{"compound": "Pt/Rh/Pt(111) at −1.3% strain, 150 °C", "method": "RPBE harmonic vibrations", "CO–metal stretching vibration frequency in the atop geometry [cm⁻¹]": 480}